Calculations on Ra$_2$CmOsO$_6$ [Fm$\bar{3}$m] with r2SCAN yield a mean Bader basin volume V$_{Bader}$ of Ra of 25.6 Å3, an average Bader volume of Cm of 16.1 Å3, a mean Bader basin volume V$_{Bader}$ of Os of 10.7 Å3 and a mean Bader basin volume V$_{Bader}$ of O of 13.2 Å3.
Calculations on Y$_6$Si$_2$BiTe$_3$ [C2/m] with r²SCAN+rVV10 yield a C44 of 66.0 GPa, a C55 of 36.8 GPa, a C66 of 32.5 GPa, a C15 of 13.9 GPa, a C25 of -7.1 GPa and a C35 of -5.2 GPa.
With r²SCAN+U, we obtain for LiCrSi$_2$O$_6$ pyroxene [C2/c] a density ρ of 3.43 g/cm3 and a formation energy ΔE$_{cp}$ relative to the most competing phases of -8 meV/atom.
With r2SCAN, we obtain for alpha-ZrSi an absorptive part of the interband relative permittivity at 0.5 eV of 60, an absorptive part of the interband relative permittivity at 0.75 eV of 46, an absorptive part of the interband relative permittivity at 1 eV of 38, an absorptive part of the interband relative permittivity at 1.25 eV of 31, an absorptive part of the interband relative permittivity at 1.5 eV of 26 and an absorptive part of the interband relative permittivity at 2 eV of 18.
With r²SCAN+rVV10, we obtain for La$_8$AuAs$_3$Te$_4$ [R$\bar{3}$m] an energy above the convex hull of 28 meV/atom, an energy of cohesion of 5.29 eV per atom, a density ρ of 6.70 g/cm3 and a spin-orbit-corrected formation energy per atom of -1.745 eV per atom.
Calculations on LaPt$_2$Zn$_5$ [Immm] with r2SCAN yield an EFG tensor eigenvalue V$_{zz}$ for La of 15.9 ×10²¹ V/m², an asymmetry parameter of the electric field gradient at La of 0.27, a magnitude of e²qQ/h at the La site of 79.0 MHz and a max. NQR freq. (La) of 16.8 MHz.
Calculations on RaYAuSe3 [Cmcm] with r²SCAN+rVV10 yield a calculated smallest same-k valence-to-conduction gap with SOC of 1.54 eV.
With r2SCAN, we obtain for NdAu₃Al₇ [R-3c, #167] a ⟨q$_{Bader}$⟩(Nd) of 1.53 e, a ⟨q$_{Bader}$⟩(Au) of -3.53 e and a ⟨q$_{Bader}$⟩(Al) of 1.30 e.
With r²SCAN+rVV10, we obtain for a-Se$_{0.7}$In$_{0.19}$Sn$_{0.11}$ (remark: a learned potential made the glass) a density ρ of 5.18 g/cm3.
Calculations on RbMgAcBr$_6$ [P$\bar{3}$1c] with r²SCAN+rVV10 yield a d$_{NN}$(Mg–Br) of 2.69 angstrom, a d$_{NN}$(Ac–Br) of 3.04 angstrom and a d$_{NN}$(Rb–Br) of 3.37 angstrom.
Calculations on GeAsP [P1] with r²SCAN+rVV10 yield a valence-band hole effective mass at an angle of 17° to the reciprocal axis c* of 0.17 m0, a hole effective mass m$_h$* at 25° to the [110] axis of 1.2 m0 and a hole effective mass m$_h$* at 21° to the [1$\bar{1}$0] axis of 3.4 m0.
Calculations on Cr$_2$IrB$_2$ [Cmcm] with r2SCAN yield an E$_{form}$ of -0.4 eV per atom.
Calculations on the CoSi$_2$ (111) (Fm$\bar{3}$m)/BN (0001) (P6$_3$/mmc) interface with r²SCAN+rVV10 (remark: this method failed a lab check: work of separation) yield a work of interfacial separation of 0.37 J m-2.
Calculations on TiAl3C3 [P63/mmc] with r2SCAN yield a product of resistivity and electron mean free path along the least favourable axis of 542 ×10⁻¹⁶ Ω m².
With r²SCAN + SOC, we obtain for hole carriers in Cu$_2$In$_2$Se$_3$S [C2] (remark: The undoped crystal's own electrons and holes change the coefficient by 10 μV/K or more up to 10¹⁸ per cm³ at 300 K, up to 10¹⁹ at 600 K and up to 10²⁰ at 900 K, and the second set's often at heavier doping and lower temperature too. Those values, of which some even have their sign reversed, hang on the gap, and on giving electrons and holes the same relaxation time. r2SCAN usually makes a gap too narrow. HSE06 gives these bands a gap of 0.85 eV) a maximum PF/τ at 300 K of 16 ×10¹⁰ W/(m K² s), a maximum PF/τ at 600 K of 43 ×10¹⁰ W/(m K² s) and a maximum PF/τ at 900 K of 64 ×10¹⁰ W/(m K² s).
Calculations on Ti4AuSnN2 [P-6m2] with r2SCAN yield a Fermi-level DOS projected onto Ti 3d orbitals (per eV per Ti atom) of 0.81, a Fermi-level DOS projected onto Au 5d orbitals (per eV per Au atom) of 0.15, a Fermi-level DOS projected onto Sn 5s orbitals (per eV per Sn atom) of 0.025, a Fermi-level DOS projected onto Sn 5p orbitals (per eV per Sn atom) of 0.10 and a Fermi-level DOS projected onto N 2p orbitals (per eV per N atom) of 0.049.